Simulation summary

According to r2SCAN meta-GGA, ZnC2O4 (P21/c) has an average on-site force constant of Zn of 145 N/m, an average on-site force constant of C of 890 N/m and an average on-site force constant of O of 439 N/m.
At the r2SCAN+rVV10 level, ThReBr (P-3m1, no. 164) shows a L* (CIELAB colour) of 68, an a* of -3, a CIE 1976 b* coordinate of 7 and a C* value in CIELAB color space of 7.
According to r2SCAN meta-GGA, Rh5In4Sn (P4/mmm, no. 123) has an imaginary part of the dielectric constant due to interband transitions at 0.5 eV of 33, an imaginary part of the dielectric constant due to interband transitions at 0.75 eV of 18, an imaginary part of the dielectric constant due to interband transitions at 1 eV of 17, an imaginary part of the dielectric constant due to interband transitions at 1.25 eV of 15, an imaginary part of the dielectric constant due to interband transitions at 1.5 eV of 14 and an imaginary part of the dielectric constant due to interband transitions at 2 eV of 14.
At the r2SCAN+U+rVV10 level, Cs2LiNiBr6 (P-3m1, no. 164) shows a m(Ni) of 1.43 Bohr magnetons and a m(Br) of -0.05 Bohr magnetons.